Simulation summary

At the DD-RSH-CAM level, Zr on Tb's site in Tb3Cu3Sb4 (space group I-43d) (remark: further charges may be stable; 4f levels left out) shows a transition level above valence band (+1/0) of 0.36 eV and a transition level below conduction band (+1/0) of 0.00 eV.
According to r2SCAN+rVV10, ScTeSe (space group Cmcm) has a shear modulus of 13.8 GPa, a Young's modulus of 37.9 GPa, a Poisson ratio of 0.37, a density of 5.26 g/cm³, a hydrostatic bulk modulus of 48.5 GPa and a universal anisotropy index of 48.